First-principles data

DFT-r2SCAN run on tetragonal double perovskite AuAgCs2Cl6 finished: bulk modulus K = 18 GPa
DFT-PBEsol run on Sc2Ge in P63/mmc, No. 194 finished: bulk modulus K = 87 GPa
DFT-PBE run on CdSr in Pm-3m, No. 221 finished: bulk modulus K = 25 GPa
DFT-r2SCAN run on MoW3B4 in Amm2, No. 38 finished: bulk modulus K = 351 GPa